Simulation summary

1. Ba2Mg2Bi3 (C2/m): r²SCAN+rVV10 modulus of rigidity 22 GPa, modulus of elasticity 54 GPa
2. Ba<sub>4</sub>In<sub>3</sub> (C2/c): r2SCAN DOS at the Fermi level 0.84 per eV per atom